Computed values

compound & space group & case & functional & remark & result \\
\hline
OsPSc & Pnma, No. 62 & - & DFT (r2SCAN) & - & net spin moment 0.00 μB/atom \\
LaLiSn (331) surface & F4̄3m, No. 216 & - & DFT-PBE & may be polar & surface energy σ 0.62 J/m² \\
La₄N₂S₃ & Pnnm, No. 58 & - & DFT (r2SCAN) & - & V/N 23.9 Å3/atom \\
B₂NP & P3m1, No. 156 & -0.75% biaxial strain in the (0001) plane & DFT-PBE & - & V/N 8.7 Å3/atom \\